Calculated properties

Zr₂WMo (space group P4mm) by WC -> unit-cell volume 73.91 Å³, number of formula units Z 1, volume per atom 18.48 Å³
CuZnGePN₄ (space group I4̄) by HSE06 hybrid DFT -> unit-cell volume 166.9 Å³, number of formula units Z 2
Nb₂Se₉ (space group C2/c) by r²SCAN+D3(BJ) -> unit-cell volume (Z = 4) 1131 Å³
calcite-type InBO3 (space group R-3c) by GGA-PBE -> unit-cell volume (hexagonal axes) 329.3 Å³, number of formula units Z 6
Ru2Pt (space group C2/c) by revPBE -> unit-cell volume (Z = 4) 174.2 Å³
VRuIr₂O₈ (space group Immm) by GGA-PBEsol (remark: doubtful) -> unit-cell volume 246.3 Å³, number of atoms in the cell 24
Al₂InGa₃AsN₅ (space group P3) by PET-MAD-S 1.6 (machine-learned potential) -> unit-cell volume (Z = 1) 157.6 Å³
Nd₂Co₁₅Ga₂ (space group R3̄m) by r2SCAN meta-GGA -> unit-cell volume (hexagonal axes, 57 atoms) 753.0 Å³
NaAlSnTe3Se (space group P1) by PET-OMat-S (machine-learned potential) -> unit-cell volume (7 atoms) 257.6 Å³
K2MnUTe4 (space group P2/m) by r²SCAN+rVV10 -> unit-cell volume (Z = 1) 269.6 Å³
C₂H₆ClN₅ (space group P2₁2₁2₁) by r²SCAN+rVV10 -> unit-cell volume 590.2 Å³, number of atoms in the cell 56, volume per atom 10.54 Å³
Pr₄GaSe₃ (space group Pm3̄m) by r2SCAN meta-GGA -> unit-cell volume 222.3 Å³, number of atoms in the cell 8, volume per atom 27.79 Å³